mTASK predicts that Sr3RhC3P2N (space group Pm) has a calculated E_gap of 0.58 eV.
r²SCAN gives FeB-type PtY a wavenumber shift per unit pressure of the highest-lying mode of 3.4 cm-1/GPa, a γi of the highest-frequency mode of 2.00, a minimum mode Grüneisen parameter γ_min (ω ≥ 50 cm-1) of 0.8 and a bulk modulus (K) of 109 GPa.
mBEEF gives Co6PtIrSi4 (space group Pm) (+1% biaxial strain in the (001) plane) an average DOS within approximately ±0.4 eV of the Fermi level of 0.526 states/eV per atom, a spin polarization ratio near the Fermi energy of -15.50 % and a maximum local spin moment of 1.240 μ_B.
r²SCAN predicts that GaPt2Sr2 (space group C2/c) has a shortest Pt–Ga bond length of 2.57 Å and a shortest Sr–Pt bond length of 3.14 Å.
r²SCAN gives IrRuCoV (space group Pmmm) a R(450 nm) of 69 %, a R(550 nm) of 70 %, a R(633 nm) of 69 % and a R(650 nm) of 69 %.
r²SCAN+rVV10 gives C17H14FIO2S (space group P-1) a CBM effective mass of 17.00 mₑ.
r²SCAN+rVV10 predicts that Na2Ag2HgCl6 (space group C2/m) has a CBM effective mass of 0.54 mₑ.
r²SCAN predicts that IrSbS (space group Pca21) (remark: without LO-TO splitting) has a highest optical phonon frequency at Γ of 364 cm^-1.
r²SCAN with HSE06 band edges gives a Se antisite on the O site in lanthanum oxyselenide (space group P-3m1) (in the growth that favours it most) a formation energy ΔEf with the Fermi level at the center of the bandgap of 1.86 eV.
r²SCAN predicts that Ti8In4BN3 (space group P-3m1) has a B0 of 137 GPa.
r²SCAN with HSE06 band edges predicts that HfMo2/silicon(110) (remark: this method failed its lab check) has an Ec − EF at the interface of 0.39 eV and an EF − Ev at the interface of 0.73 eV.
r²SCAN gives a (100)-oriented surface of copper aluminum telluride (space group P-4m2) a surface formation energy of 0.41 J m⁻².
r²SCAN+rVV10 predicts that NbCuK2S4 (space group Fddd) has a mean K Bader volume of 22.0 Å³, a mean Cu Bader volume of 13.8 Å³, a mean Nb Bader volume of 13.9 Å³ and a mean S Bader volume of 33.2 Å³.
r²SCAN predicts that Co15Mn2Y2 (space group R-3m) has an average Bader charge of Y of 1.69 e, an average Bader charge of Mn of 0.48 e and an average Bader charge of Co of -0.29 e.
HSE gives Cr interstitial migration in hexagonal lanthana (triply positive, unpaired electrons: 3) (remark: The lowest form's or the saddle's largest moves, in the smaller cell and then in HSE06, add up to over 0.8 Å, so HSE06's value is less sure) an energy barrier for migration within the (0 0 1) plane of 1.32 eV.
r²SCAN gives PtRu3Sc4 (space group R-3m) (remark: metallic, and in good metals electrons carry most of the heat) a B/G ratio of 2.25, a longitudinal sound velocity vL of 5.38 km s⁻¹, a transverse speed of sound of 2.84 km s⁻¹, an average elastic wave velocity vm of 3.18 km s⁻¹, a characteristic Debye temperature Θ of 372 K and a theoretical minimum κL of 0.95 W m-1 K-1.
r²SCAN with HSE06 band edges gives substitutional Al on the Be site in BeCu2SiSe4 (space group I-42m) (in the growth that favours it most) a formation energy ΔEf with the Fermi level at the center of the bandgap of 0.82 eV.
r²SCAN predicts that a (001)-oriented surface of platinum monosulfide (space group P42/mmc) (a half-occupied layer of Pt termination above S) has a vacuum work function of 5.64 eV.
r²SCAN predicts that a (10-11)-oriented surface of cadmium metaarsenate (space group P-31m) has a surface formation energy of 0.91 J m⁻².
r²SCAN predicts that Cs2Mg(H2P2O7)2·2H2O (space group P-1) has a ΔEf of -1.99 eV/atom.
r²SCAN with HSE06 band edges gives S on Zn's site in Zn4Se3S (space group R3m) (site 3a at 0 0 0) an ε(+/0) − Ev of 0.38 eV, an Ec − ε(+/0) of 2.09 eV, an ε(0/2-) − Ev of 1.43 eV and an Ec − ε(0/2-) of 1.04 eV.
r²SCAN gives Ra2AmB2O6 (space group C2/m) a ρλ product along the least favorable axis of 923 ×10⁻¹⁶ Ω m² and a transport spin polarisation of 99 %.
r²SCAN+rVV10 gives C16H12Cl3NO3 (space group P-1) a calculated E_gap of 2.99 eV.
r²SCAN predicts that Ti2NbZn (space group P4/mmm) has a modulus of rigidity (G) of 42 GPa and an E of 111 GPa.
GGA-PBEsol gives a (101)-oriented surface of Zn2BaSb2 (space group Pnma) a vacuum work function of 3.39 eV.
r²SCAN+SOC predicts that Ag2AuGaF6 (space group C2/m) has an atomic volume of 14.0 A^3/atom.
r²SCAN0 predicts that ZnBeTe2 (space group Pmn21) has a calculated E_gap of 3.54 eV.
r²SCAN+rVV10 gives Sb2SeS2 (space group C2/m) a mean Sb Bader volume of 22.9 Å³, a mean Se Bader volume of 27.2 Å³ and a mean S Bader volume of 29.7 Å³.
DFT-LDA gives K2OsO2BrCl3 (space group Fmm2) (remark: doubtful) a directional harmonic mean hole mass ⟨1/mh*⟩⁻¹ of 1.732 mₑ.
r²SCAN+rVV10 gives Sn3CaTe4 (space group I4/mmm) an atomic volume of 32.0 A^3/atom.
r²SCAN predicts that Hf4N5 (space group I4/m) has a calculated SOC-corrected band gap of 0.00 eV.
r²SCAN gives Al3InAu4Ca2 (space group P-4m2) a bare plasma frequency ωpl of 5.23 eV, a √⟨v_F²⟩ of 7.65 ×10⁵ m/s, a bulk resistivity × electron mean free path of 14.2 ×10⁻¹⁶ Ω m², a minimum plasma frequency of 2.94 eV, an ωp,max of 6.06 eV and a ρλ product along the best axis of 10.7 ×10⁻¹⁶ Ω m².